Calculated properties

| formula | space group | theory | remark | result |
|---|---|---|---|---|
| InGaScAlO6 | Cm | PBE | - | unit cell volume 242.2 Å³; number of atoms in the cell 20 |
| monoclinic Gd4O5 | No. 12 | r2SCAN | - | unit cell volume (36 atoms) 598.0 Å³; volume per atom 16.61 Å³ |
| orthorhombic YAu2Zn4 | No. 65 | r2SCAN | - | volume of the conventional unit cell 249.1 Å³; number of formula units Z 2; volume per atom 17.79 Å³ |
| Ti2AlN | P63/mmc | LDA | - | unit cell volume 100.8 Å³; number of formula units Z 2 |
| tetragonal InGa2Te4 | No. 121 | r2SCAN+rVV10 | - | cell volume 458.6 Å³; number of formula units Z 2 |
| triclinic Cu4P3Se4 | No. 2 | PET-OMAD-S (machine-learned potential) | - | cell volume V 424.1 Å³; number of atoms in the cell 22 |
| Ca5Ge2Te2 | Cmce | r2SCANh | - | cell volume (36 atoms) 1013 Å³; volume per atom 28.13 Å³ |
| monoclinic RbMnPBr | No. 9 | PBEsol | not the ground state | volume of the unit cell (Z = 4) 443.7 Å³; volume per atom 27.73 Å³ |
| monoclinic Co2Ag3Al2 | No. 12 | r2SCAN | - | volume of the unit cell 199.6 Å³; number of formula units Z 2; volume per atom 14.25 Å³ |
| monoclinic La8NiAu2 | No. 12 | r2SCAN | - | unit cell volume (Z = 2) 660.4 Å³ |
| monoclinic silicon(IV) sulfide | No. 14 | MACE-MPA-0+D3(BJ) (machine-learned potential) | - | cell volume (12 atoms) 278.4 Å³ |
| tetragonal SnPbGe2 | No. 115 | r2SCAN | - | cell volume (4 atoms) 121.6 Å³ |